1. tetragonal ScHfIn (P4/nmm): DFT (r2SCAN) unit cell volume 141.4 Å³, number of formula units Z 2
2. monoclinic CaAlSnN3 (Cm): hybrid DFT (HSE06) unit cell volume 338.2 Å³, number of formula units Z 4
3. Ca3LaAs3 (R3c): DFT (r2SCAN) unit cell volume (hexagonal axes, 42 atoms) 1113 Å³, volume per atom 26.49 Å³
4. orthorhombic Sc2TiPt3 (Immm): hybrid DFT (HSE06) unit cell volume 209.5 Å³, number of formula units Z 2, volume per atom 17.46 Å³
5. LaCu (P63/mmc): HSEsol unit cell volume (Z = 4) 202.0 Å³, volume per atom 25.25 Å³
6. tetragonal PtNi2 (I4/mmm): DFT-PBE unit cell volume (Z = 2) 75.76 Å³, volume per atom 12.63 Å³
7. MnPd5Si (P4/mmm): DFT (LDA) unit cell volume 99.30 Å³, number of atoms in the cell 7
8. cubic Na3Bi (Fm-3m): DFT (r2SCAN) unit cell volume (Z = 4) 440.0 Å³
9. wurtzite GaAs: DFT (r2SCAN) unit cell volume 91.58 Å³, number of atoms in the cell 4
10. monoclinic TiSi2O6 (C2): rigid-ion Morse (force field) unit cell volume (18 atoms) 258.5 Å³
11. FeNi5As (P4/mmm): DFT (LDA) unit cell volume 79.34 Å³, number of formula units Z 1, volume per atom 11.33 Å³
12. tetragonal SeO2Br2 (P4/mmm): mBEEF unit cell volume 110.2 Å³, number of formula units Z 1
13. tetragonal YSc2InN4 (I-4m2): PET-OMat-S (machine-learned potential) unit cell volume 204.2 Å³, number of formula units Z 2
14. monoclinic LiAl(CN2)2 (C2/m): hybrid DFT (HSE06) unit cell volume (Z = 2) 157.3 Å³
15. TbHgTl5Pb (Immm): DFT-PBEsol unit cell volume 428.2 Å³, number of formula units Z 2, volume per atom 26.76 Å³
16. NaTa9Bi2 (P4/mmm): DFT (r2SCAN) unit cell volume (Z = 1) 243.5 Å³